{"formula": "Hf2N", "sg": "Pnnm", "xc": "Eliashberg theory (on r²SCAN's linear response, with PBEsol's spin-orbit correction)", "r2SCAN electronic specific heat coefficient γ, including any spin-orbit correction [mJ/(mol K²)]": 3.68, "anisotropic Eliashberg Tc (r2SCAN, with any spin-orbit correction) [K]": 0.5, "electron-phonon coupling parameter λel-ph": 0.40, "superconducting critical temperature Tc from the isotropic Eliashberg equations [K]": 0.4, "clean-limit London penetration depth (r2SCAN, with any spin-orbit correction) [nm]": 60, "clean-limit coherence length (r2SCAN, with any SOC correction) [nm]": 1329}
{"formula": "Ti₂TcAl", "sg": "Fm-3m", "xc": "r²SCAN with the coupling to phonons", "r2SCAN electronic specific heat coefficient γ, including any spin-orbit correction [mJ/(mol K²)]": 4.06}